First-principles data

WCoGe in P6̄2m by PBE => unit cell volume 122.6 Å³, number of formula units Z 3, volume per atom 13.63 Å³
InN in F4̄3m by HSE06 => volume of the conventional unit cell (Z = 4) 123.8 Å³, volume per atom 15.47 Å³
Ag₂InGe in P4/mmm by SevenNet-0 (machine-learned potential) => unit cell volume 79.57 Å³, number of formula units Z 1
cubic perovskite SrTiO₃ by revPBE+D3 => volume of the unit cell 59.80 Å³, number of formula units Z 1